compound & symmetry & system & theory & remark & result \\
\hline
Be$_3$HgS$_2$Se$_2$ & Pmm2 & +1.6% biaxial strain in the (001) plane & DFT (r2SCAN) & - & total energy per atom referenced to zero strain 3.317 meV atom⁻¹; mean in-plane stress σ$_∥$ (positive = tensile) 1.776 GPa \\
DyNaSe$_2$ & R$\bar{3}$m & As atom occupying a Se lattice site (AsSe) & hybrid DFT (HSE06) & further charges may be stable; 4f levels left out & acceptor ionization energy (-1/0) 0.88 eV; (-1/0) defect level below the bottom of the conduction band 1.74 eV \\
AgBrCl & P2$_1$/m & +1% uniaxial strain along [010] & rVV10 & - & electronic DOS in a window of about ±0.2 eV centered on the Fermi energy 0.701 states/eV per atom; total energy per atom referenced to zero strain 0.319 meV atom⁻¹; uniaxial stress (tension positive) 0.393 GPa \\
antifluorite Rb2Se & Fm-3m & (110) surface, ending in half a plane of Rb2Se over Rb2Se & r2SCAN+rVV10 & - & change in distance of the outermost Rb atoms from the slab midplane on relaxation -0.02 Å; change in distance of the outermost Se atoms from the slab midplane on relaxation -0.20 Å \\
P-4m2 Si3Ge(112) [diamond structure (110)] on F-43m BeTe(110) & - & - & hybrid DFT (HSE06) & not checked against measurements & valence band discontinuity ΔE$_v$ (positive if higher in Si$_3$Ge) 0.46 eV; conduction band discontinuity ΔE$_c$ (positive if higher in Si$_3$Ge) -1.08 eV \\
La$_2$NiRh$_2$ & Cmce & - & DFT (r2SCAN) & - & ħω_p 2.43 eV; root-mean-square Fermi velocity 3.25 ×10⁵ m/s; ρλ 28.8 ×10⁻¹⁶ Ω m²; minimum plasma frequency 2.31 eV; highest plasma frequency ω$_p$ in any direction 2.57 eV; resistivity–mean free path product along the best axis 25.8 ×10⁻¹⁶ Ω m² \\
Ga$_4$IrRh & I4$_1$/amd & - & DFT (r2SCAN) & - & mean Bader basin volume V$_{Bader}$ of Rh 20.6 Å³; mean Bader basin volume V$_{Bader}$ of Ir 23.4 Å³; mean Bader basin volume V$_{Bader}$ of Ga 14.2 Å³ \\
HoN & Fm-3m & at 300 K & DFT (r2SCAN) & - & 50% quantile of the κ$_L$-weighted phonon frequency distribution for a 100 nm grain size 126 1/cm; 90% quantile of the κ$_L$-weighted phonon frequency distribution for a 100 nm grain size 350 1/cm \\
Dy$_4$O$_7$S$_3$Si$_2$ & I4$_1$/amd & - & DFT (r2SCAN) & - & energy spacing of the two uppermost valence bands 0.00 eV \\
BiBrSe & P6$_3$mc & - & r2SCAN+rVV10 shifted to the HSE06 gap & - & calculated offset of the absorption onset above the band gap 0.10 eV; direct absorption edge (α = 10 μm⁻¹) 2.73 eV; α$_{direct}$ at λ = 589 nm 1.8 per μm; ideal solar conversion efficiency of a 0.5 micron thick PV cell without phonon-assisted absorption 21.6 % \\
MgZr3C2 & P63/mmc & neutral Zr interstitial, 36-atom cell & DFT (PBEsol) & - & electronic DOS in a window of about ±0.4 eV centered on the Fermi energy 0.495 states/eV per atom \\
Nb$_2$Se$_9$ & P$\bar{1}$ & - & r2SCAN+rVV10 shifted to the HSE06 gap & - & static refractive index n(0) 3.04; optical permittivity ε$_{opt}$ 9.27; refractive index at a wavelength of 589 nm 3.69; long-wavelength Δn 0.517; birefringence (λ = 589 nm) 1.275; direct absorption edge (α = 1 μm⁻¹) 1.56 eV \\
Hg$_2$IRb & Cmcm & - & r2SCAN+rVV10 & - & density-of-states mass of conduction electrons 1.7 m_e; effective density of states for electrons at T = 300 K 5.7e+19 cm⁻³; energy separation to the next conduction band 0.40 eV; hole effective mass m$_h$* 0.40 m_e; m$_{dh}$* 2.9 m_e; hole effective density of states (Nv) at 300 K 1.2e+20 cm⁻³ \\
H$_2$Mg & P$\bar{3}$m1 & - & r2SCAN+rVV10 & - & stabilisation energy of the self-trapped hole relative to the delocalised hole 0.55 eV; hole polaron level depth (ε$_{pol}$ − E$_{VBM}$) 3.72 eV \\
As$_3$Be$_2$Ge$_2$P & C2 & - & DFT (r2SCAN) & signs depend on the cell's orientation & electro-optical coefficient r32 -0.73 pm/V; electro-optical coefficient r22 0.10 pm/V \\
B$_2$LaO$_6$Sc & R$\bar{3}$ & - & DFT (r2SCAN) & - & electric field gradient V$_{zz}$ at La -7.00 ×10²¹ V/m²; η$_Q$(La) 0.00; abs(C$_Q$) for La 34.9 MHz; La NQR frequency ν$_{NQR}$ (highest line) 7.47 MHz; electric field gradient V$_{zz}$ at Sc -1.41 ×10²¹ V/m²; η$_Q$(Sc) 0.00 \\
AgCdCuSSe$_3$Sn & P1 & - & DFT (PBEsol) & - & G$_H$ 17.96 GPa; Hill-averaged Young's modulus 48.97 GPa; largest normal-mode wavenumber at the simulation cell's Brillouin-zone center 294.0 1/cm; enthalpy of mixing ΔH$_{mix}$ from the I$\bar{4}$ end members AgCuCdSnSe$_4$ and AgCuCdSnS$_4$ 1.164 meV atom⁻¹; Poisson's ratio (Voigt–Reuss–Hill average) 0.363; longitudinal wave speed c$_L$ in a polycrystal 3.845 km s⁻¹ \\
Rb2Ge2S5 & C2/c & at 300 K & r2SCAN+rVV10 & - & 3rd-order/2nd-order force ratio in percent for thermal displacements with classical statistics 19; four-phonon scattering as a percentage of all scattering of heat-carrying phonons 16; 100 × κ$_C$/(κ$_P$ + κ$_C$) 38 \\
C$_2$NaO$_6$Y & C2/c & - & DFT (r2SCAN) & - & electric field gradient V$_{zz}$ at C 3.03 ×10²¹ V/m²; η$_Q$(C) 0.29 \\
In$_2$LaSb$_2$ & Cmcm & - & r2SCAN+rVV10 & - & DOS at the Fermi level (SOC included) 0.29 per eV per atom \\
Cs2Pa3IrO12 & C2/m & - & DFT (r2SCAN) & - & n(Cs 5p) per atom summed over filled states 6.0; centroid of the occupied Cs 5p PDOS (E$_{VBM}$ = 0) -7.19 eV; n(Pa 6d) per atom summed over filled states 1.6; centroid of the occupied Pa 6d PDOS (E$_{VBM}$ = 0) -3.07 eV; n(Pa 5f) per atom summed over filled states 1.5; centroid of the occupied Pa 5f PDOS (E$_{VBM}$ = 0) -1.88 eV \\
Sr2Pd4PtBi3 & P-4m2 & - & DFT (r2SCAN) & - & DOS at the Fermi level (SOC included) 0.58 per eV per atom \\
orthorhombic O$_3$W & Pbcn & O interstitial (O$_{\mathrm{i}}$), in the growth that favours it most & r2SCAN with HSE06 band edges & further charges may be stable & formation energy with the Fermi level at midgap 2.34 eV \\
La$_2$Ni$_3$P$_4$ & P$\bar{4}$m2 & - & hybrid DFT (HSE06) & - & electronic DOS in a window of about ±0.2 eV centered on the Fermi energy 0.292 states/eV per atom \\